Simulation summary

Q: What does r2SCAN+rVV10 give for Al2InN3 [Cmc21, #36]?
A: The bulk modulus B_0 is 189 GPa.

Task: estimate the r2SCAN meta-GGA result for Y15GdO24 [C2, #5].
Answer: rms atomic displacement of gadolinium per Cartesian direction at 298 K 0.062 angstrom, rms atomic displacement of yttrium per Cartesian direction at 298 K 0.063 angstrom and rms atomic displacement of oxygen per Cartesian direction at 298 K 0.075 angstrom

Q: What does HSE06 hybrid DFT give for ordered Cd0.25Hg0.5Zn0.25S [Cm, #8] (under uniaxial strain of -0.5% in the [100] direction)?
A: The lowest zone-center optical phonon frequency (negative if imaginary) is 26.85 cm-1.

Task: estimate the r2SCAN meta-GGA result for Bi2Zr6Sb [P-62m, #189].
Answer: CIELAB lightness L* 77, a* 2, CIELAB b* 16 and C* (CIELAB color) 16

Task: estimate the r2SCAN meta-GGA result for InNi3Ge2 [P6/mmm, #191].
Answer: ω_p 4.71 eV, RMS Fermi velocity 6.92 ×10⁵ m/s, ρ_0λ product 16.2 ×10⁻¹⁶ Ω m², plasma frequency along the direction where it is lowest 3.34 eV, maximum Drude plasma frequency 6.64 eV and ρ_0λ along the best axis 9.10 ×10⁻¹⁶ Ω m²

Task: estimate the r2SCAN with HSE06 band edges result for O-site F in fergusonite NbLuO4 (8f lattice site located at 0.17, 0.29, 0.66) (remark: further charges may be stable).
Answer: (+1/0) charge transition level above the VBM 4.03 eV

Q: What does r2SCAN+SOC give for mobile electrons in VZnAgO4 [I-4, #82]?
A: The Seebeck coefficient (1e+18 cm⁻³ doping, 900 K) is -715 μV K⁻¹, the Seebeck coefficient (1e+19 cm⁻³ doping, 900 K) is -517 μV K⁻¹, the Seebeck coefficient (1e+20 cm⁻³ doping, 900 K) is -322 μV K⁻¹ and the Seebeck coefficient (1e+21 cm⁻³ doping, 900 K) is -149 μV K⁻¹.

Task: estimate the DFT (PBEsol) result for Sn2Ru2LaCa [P4mm, #99] (biaxial ε_∥ = +3%, (001) plane).
Answer: average volume per atom 24.7 Å3/atom

Task: estimate the r2SCAN meta-GGA result for ZrGaAcO5 [C2/c, #15].
Answer: hull distance 20 meV per atom, E_coh 6.52 eV/atom, ρ 6.70 g/cm3 and formation enthalpy with spin-orbit coupling -3.239 eV/atom

Task: estimate the r2SCAN meta-GGA result for Ni12FeTi3 [P4/mmm, #123].
Answer: calculated band-gap energy 0.00 eV

Task: estimate the GW (G₀W₀@r2SCAN) result for CoCl2·2H2O [C2/m, #12].
Answer: calculated band-gap energy 4.39 eV

Task: estimate the r2SCAN meta-GGA result for tetradymite-type Hf2PTe2 [R-3m, #166].
Answer: SC gap 0.024 meV, London penetration length 62 nm, coherence length ξ 4400 nm, Sommerfeld constant γ including the electron-phonon factor (1 + λ) 4.7 mJ/(K² mol of formula units), density of states at the Fermi level for both spins 0.29 per eV per atom and plasma frequency ω_p 3.8 eV

Q: What does PBEsol+U give for AuMg2Eu [Cmcm, #63]?
A: The magnetic moment per atom is 1.83 μB/atom.

Task: estimate the r2SCAN meta-GGA result for BiPdMg [F-43m, #216].
Answer: bulk modulus B_0 79 GPa

Task: estimate the r2SCAN meta-GGA result for SrLiKCl4 [P21/m, #11].
Answer: r2SCAN band gap without spin-orbit coupling 5.83 eV

Task: estimate the r2SCAN meta-GGA result for SnHf6Sb [Pm-3, #200].
Answer: average volume per atom 21.5 Å3/atom